Computed values

Formula & Symmetry & Theory & Remark & Result \\
\hline
Fe$_4$NiPt$_3$ & Pmmm & GAM & another spin order may be lower & net moment per formula unit 14.38 μB \\
TiCuIn2 & P4/mmm & DFT-PBE & - & magnetic moment 0.00 μB per formula unit \\
CoLiN$_2$Y & P2$_1$/c & DFT (r2SCAN) & - & total magnetic moment 0.00 μB/formula unit \\
Na2Ga3N3H2 & R3m & hybrid DFT (HSE06) & - & magnetic moment 0.00 μB/formula unit \\
AlO$_4$P & Cc & r2SCAN+rVV10 & - & total spin moment 0.00 μB/formula unit \\
Ag$_3$Co$_5$ & Imm2 & DFT-PBEsol & another spin order may be lower & net moment per formula unit 8.48 μB \\
N$_3$W$_2$ & P-31m & DFT (r2SCAN) & - & total magnetic moment 0.00 μB/formula unit \\
Li$_4$Sb$_2$Sr & R-3m & DFT (r2SCAN) & - & magnetic moment 0.00 μB/formula unit \\
Sr3TlMnO6 & C2/c & PBE+U & another spin order may be lower & net magnetic moment 4.00 μB per formula unit \\
higher manganese silicide Mn$_{15}$Si$_{26}$ & - & AM05 & - & net magnetic moment 0.00 μB per formula unit \\
CoLi$_2$NiO$_4$ & C2/m & DFT-PBEsol & other calculations of this phase find no net moment & net magnetic moment 1.00 μB/formula unit \\
Ca$_3$H$_9$Rh$_2$ & P-3m1 & DFT-PBEsol & - & magnetic moment 0.00 μB/formula unit \\